First-principles data

Q: What does HSE06 + SOC give for holes in K2Zn(NH2)4 [P-1]?
A: The S (300 K, doping 1e+18 cm⁻³) is 624 μV/K, the S (300 K, doping 1e+19 cm⁻³) is 426 μV/K, the S (300 K, doping 1e+20 cm⁻³) is 235 μV/K and the S (300 K, doping 1e+21 cm⁻³) is 76 μV/K.

Q: What does r2SCAN give for AuAg(11-20) [P-6m2, no. 187] (thickness t = 7.1 Å)?
A: The calculated E_g is 0.00 eV.